At the DFT-r2SCAN level, a dilute solid solution of nickel in delta-TaN (remark: it replaces Ta) shows an enthalpy of solution at saturation of 0.86 eV, a ΔV on adding the solute of -4.3 Å³ per solute atom and a μ_solute of 1.3 Bohr magnetons.

According to DFT-r2SCAN, a dilute solid solution of tellurium in Ru9Zn7Sb8 (Fm-3m) (remark: it replaces Sb) has an enthalpy of solution at saturation of 0.40 eV and a ΔV on adding the solute of -0.1 Å³ per solute atom.

At the DFT-r2SCAN level, a dilute solid solution of bismuth in L21 Co2FeSi (remark: it replaces Si) shows an enthalpy of solution at saturation of 3.21 eV and a ΔV on adding the solute of 14.1 Å³ per solute atom.

At the DFT-r2SCAN level, a dilute Sr solute in HfRh (Pm-3m) (remark: it replaces Hf) shows an enthalpy of solution at saturation of 1.07 eV and a ΔV on adding the solute of 12.0 Å³ per solute atom.

At the DFT-r2SCAN level, dilute B replacing Ge in V5Ge3 (I4/mcm) shows an enthalpy of solution at saturation of 0.82 eV and a ΔV on adding the solute of -10.9 Å³ per solute atom.

At the DFT-r2SCAN level, a dilute solid solution of selenium in C54-TiSi2 (remark: it replaces Si) shows an enthalpy of solution at saturation of 1.35 eV and a ΔV on adding the solute of 3.2 Å³ per solute atom.

According to DFT-r2SCAN, dilute O replacing B in ScNbB4 (Immm) has an enthalpy of solution at saturation of 5.88 eV and a ΔV on adding the solute of 5.5 Å³ per solute atom.

According to DFT-r2SCAN, a dilute Cu solute in Ti4Ni2O (Fd-3m) (remark: it replaces Ni) has an enthalpy of solution at saturation of -0.04 eV and a ΔV on adding the solute of 1.0 Å³ per solute atom.

According to DFT-r2SCAN, a dilute solid solution of manganese in TiPt8 (I4/mmm) (remark: it replaces Ti) has an enthalpy of solution at saturation of -0.02 eV, a ΔV on adding the solute of -0.1 Å³ per solute atom and a μ_solute of 4.1 Bohr magnetons.

At the DFT-r2SCAN level, a dilute solid solution of aluminum in Pt2ZrGa (Cmcm) (remark: it replaces Ga) shows an enthalpy of solution at saturation of 0.27 eV and a ΔV on adding the solute of -0.5 Å³ per solute atom.

At the DFT-r2SCAN level, a dilute Al solute in HfB12 (Fm-3m) (remark: it replaces Hf) shows an enthalpy of solution at saturation of 1.48 eV and a ΔV on adding the solute of -1.3 Å³ per solute atom.

According to DFT-r2SCAN, dilute B replacing Si in TiSi (Cmcm) has an enthalpy of solution at saturation of 1.00 eV, a ΔV on adding the solute of -8.5 Å³ per solute atom and a strongest solute–vacancy binding energy among neighboring sites of -0.01 eV.

According to DFT-r2SCAN, a dilute solid solution of silicon in anti-CdI2-type Ag2F (remark: it replaces Ag) has an enthalpy of solution at saturation of 6.12 eV and a ΔV on adding the solute of 13.2 Å³ per solute atom.

According to DFT-r2SCAN, a dilute solid solution of phosphorus in V3Se4 (C2/m) (remark: it replaces Se) has an enthalpy of solution at saturation of 0.73 eV and a ΔV on adding the solute of -6.1 Å³ per solute atom.

At the DFT-r2SCAN level, a dilute solid solution of bismuth in hexagonal Laves phase TaCr2 (remark: it replaces Cr) shows an enthalpy of solution at saturation of 2.18 eV and a ΔV on adding the solute of 10.6 Å³ per solute atom.

According to DFT-r2SCAN, a dilute solid solution of tin in Cu2MnAl Heusler alloy (remark: it replaces Al) has an enthalpy of solution at saturation of 0.43 eV and a ΔV on adding the solute of 8.0 Å³ per solute atom.